Task: estimate the r2SCAN result for HfLaPd₆ in No. 123.
Answer: energy above hull 5 meV/atom, cohesive energy 5.21 eV/atom, states at Fermi level 0.19 per eV per atom, unenhanced Sommerfeld coefficient 3.60 mJ/(mol K²), density 11.59 g/cm³ and formation energy with spin-orbit coupling -0.843 eV/atom